Calculated properties

ZrTe₂–ML GaSe interface by r²SCAN+rVV10 → unrelaxed work of separation 0.222 J/m², spacing 3.638 Å, work function of the contact 5.011 eV, change of vacuum level on adding the sheet -0.096 eV
MgAl₂SnO₆ (magnesium aluminum tin oxide) in R3, no. 146, +1.5% (0001) biaxial strain by DFT (PBEsol) → lowest optical phonon at the zone centre (negative if imaginary) 211.1 cm⁻¹, mean electronic relative permittivity 3.776, long-wavelength refractive index (mean over directions) 1.943, birefringence (extraordinary less ordinary index) -0.054